In the lab, Be2V (P63/mmc) shows a density of 3.8 g/cm³. DFT (PBE) gives hexagonal Laves phase Be2V a density of 3.94 g/cm³, an energy above competing phases of -52 meV/atom, a cohesive energy of 4.50 eV/atom and a states at Fermi level of 0.58 per eV per atom. r2SCAN+rVV10 gives tetragonal ordered K0.5Na0.5Bi [P4/mmm] a share of sunlight that a flat surface absorbs of 30 %, a plasmonic quality −ε1/ε2 at 555 nm of 4.86, a reflectance at 555 nm of 71 %, a contrast of the reflectance between polarisations at 555 nm of 71 points and a ratio of the second-greatest to the greatest of the three principal plasma energies of 1. DFT (r2SCAN) predicts that orthorhombic MgPbAgF5 [Pbcn] has a volume of 13.3 Å³/atom. DFT (PBEsol) gives tetragonal ULi4O5 [I4/m] a volume of 9.8 Å³/atom. DFT (PBE) predicts that B2 RuTi [Pm-3m] has a density of states within about 0.2 eV of the Fermi level of 0.271 states/eV per atom and a mean Fermi velocity of 6.278 10⁵ m/s. DFT (PBEsol) predicts that GaAlP2 [P3m1] has a density of 3.245 g/cm³, a mean distance to the nearest neighbour of 2.360 Å, a lattice constant a of 3.847 Å, a lattice constant c of 6.333 Å and a mean distance from the P site to its 4 nearest neighbours of 2.362 Å. hybrid DFT (HSE06) gives monoclinic Ca3Ge2P4 [P2_1/c] a theoretical least direct gap of 1.43 eV. DFT (PBE) predicts that tetragonal ULi6N4 [P-42m] (nonmagnetic calculation) has a density of 4.43 g/cm³ and a cohesive energy of 3.91 eV/atom.